[r²SCAN+rVV10] ZrGeTe4 (No. 36): highest directional κL at 300 K (r2SCAN+vdW) = 7.4 W/(m·K)